DFT results

Formula & Space group & Theory & Result \\
\hline
K2Cd2Te3 & Cmc2_1 & r2SCAN meta-GGA & unit cell volume 1056 Å³; number of formula units Z 4 \\
Co2Ni2AgAl5 & P2/m & r2SCAN meta-GGA & cell volume (Z = 1) 123.7 Å³; volume per atom 12.37 Å³ \\
Si & C2/m & DFT (PBE) & unit cell volume (16 atoms) 341.0 Å³; volume per atom 21.31 Å³ \\
ZnAsTe & Pmn21 & SG4 & unit cell volume (Z = 2) 135.1 Å³ \\
PdCu3InBi & P-6m2 & r2SCAN meta-GGA & cell volume V (Z = 1) 102.5 Å³; volume per atom 17.08 Å³ \\
InWO4 & C2/m & r2SCAN+U & unit cell volume 287.0 Å³; number of atoms in the cell 24 \\
Cs5MnOS3 & P-1 & DFT (PBE) & cell volume V (Z = 2) 750.6 Å³; volume per atom 37.53 Å³ \\
RaGe2Br6 & R32 & r2SCAN+rVV10 & conventional cell volume (hexagonal axes) 922.3 Å³; number of atoms in the cell 27; volume per atom 34.16 Å³ \\